Calculated properties

According to r²SCAN+U, NpCrHgO6 in C2/c has a net magnetic moment of 3.00 μB/formula unit. According to r²SCAN, Ca3Sb in I-4 has a net magnetic moment of 0.00 μB/formula unit. According to r²SCAN, Mg2Bi2Si2O9 in Pbam has a net magnetic moment of 0.00 μB/formula unit. At the r²SCAN level, Ta7RuGd8O32 in C2 (remark: the magnetic order is undecided) shows a net magnetic moment of 3.00 μB/formula unit. At the GGA-PBE level, ScMn2Al9 in P6/mmm (remark: another spin order may be lower) shows a net magnetic moment of 2.63 μB/formula unit. According to r²SCAN+rVV10, Pt2Eu2O7 pyrochlore (remark: the magnetic order is undecided) has a net magnetic moment of 12.00 μB/formula unit. According to r²SCAN, BeIr2Ge2 in P-3m1 has a net magnetic moment of 0.00 μB/formula unit. At the r²SCAN level, MgAgAs-type hafnium nickel stannide shows a net magnetic moment of 0.00 μB/formula unit. At the r²SCAN level, W3Li3N5 in R3m shows a net magnetic moment of 0.00 μB/formula unit. At the r²SCAN level, ZnNi2Sc2 in P4/m shows a net magnetic moment of 0.00 μB/formula unit. According to r²SCAN, TiCaSrO4 in P4/nmm has a net magnetic moment of 0.00 μB/formula unit. At the HSE06 level, PtCoCaSi2 in I-4m2 (remark: another spin order may be lower) shows a net magnetic moment of 1.50 μB/formula unit. According to HSE06, AgSe6Br2 in P-1 (remark: the magnetic order is undecided) has a net magnetic moment of 0.00 μB/formula unit. According to r²SCAN+rVV10, YCu3Sb3 in P4/nmm has a net magnetic moment of 0.00 μB/formula unit. According to GGA-PBEsol, Bi3Ru5CoMn3 in Imm2 (remark: another spin order may be lower) has a net magnetic moment of 13.07 μB/formula unit. At the r²SCAN level, TiVB2O6 in R-3 shows a net magnetic moment of 3.0 μB/formula unit.